Simulation summary

According to r2SCAN, tetragonal Cr2Pd9Sb (space group P4/mmm) has an energy above the convex hull of 19 meV atom⁻¹, a cohesive energy (E_coh) of 4.10 eV/atom, a density of states at the Fermi level of 0.94 per eV per atom, a γ_band of 26.6 mJ/(mol K²), a ρ_calc of 10.74 g/cm3 and a SOC-corrected formation energy of -0.228 eV/atom.
At the r2SCAN level, YNbB4 (space group Immm) shows an energy above the convex hull of 67 meV atom⁻¹, a cohesive energy (E_coh) of 6.61 eV/atom, a density of states at the Fermi level of 0.14 per eV per atom, a γ_band of 1.92 mJ/(mol K²) and a ρ_calc of 5.97 g/cm3.
At the r2SCAN level, cubic CaYZn2 (space group Fm-3m) shows an energy above the convex hull of 29 meV atom⁻¹, a cohesive energy (E_coh) of 2.60 eV/atom, a density of states at the Fermi level of 0.59 per eV per atom, a γ_band of 5.56 mJ/(mol K²) and a ρ_calc of 4.66 g/cm3.
At the r2SCAN level, monoclinic RbFeVSe3 (space group P2_1/m) shows an energy above the convex hull of 31 meV atom⁻¹, a cohesive energy (E_coh) of 3.90 eV/atom, a density of states at the Fermi level of 0.22 per eV per atom, a γ_band of 3.12 mJ/(mol K²) and a ρ_calc of 4.78 g/cm3.
At the r2SCAN level, monoclinic YCuGa (space group C2/m) shows an energy above the convex hull of 23 meV atom⁻¹, a cohesive energy (E_coh) of 4.18 eV/atom, a density of states at the Fermi level of 0.46 per eV per atom, a γ_band of 3.27 mJ/(mol K²) and a ρ_calc of 6.53 g/cm3.
At the r²SCAN+rVV10 level, tetragonal La2YAs2 (space group P4/mbm) shows an energy above the convex hull of 24 meV atom⁻¹, a cohesive energy (E_coh) of 5.23 eV/atom, a density of states at the Fermi level of 0.76 per eV per atom, a γ_band of 8.95 mJ/(mol K²) and a ρ_calc of 6.33 g/cm3.
According to r²SCAN+rVV10, orthorhombic La4IrS3 (space group Cmmm) has an energy above the convex hull of 32 meV atom⁻¹, a cohesive energy (E_coh) of 6.22 eV/atom, a density of states at the Fermi level of 0.66 per eV per atom, a γ_band of 12.40 mJ/(mol K²), a ρ_calc of 6.75 g/cm3 and a SOC-corrected formation energy of -1.996 eV/atom.
According to r2SCAN, orthorhombic Hf2PtN (space group Cmcm) has an energy above the convex hull of 118 meV atom⁻¹, a cohesive energy (E_coh) of 7.25 eV/atom, a density of states at the Fermi level of 0.60 per eV per atom, a γ_band of 5.68 mJ/(mol K²), a ρ_calc of 15.7 g/cm3 and a SOC-corrected formation energy of -1.447 eV/atom.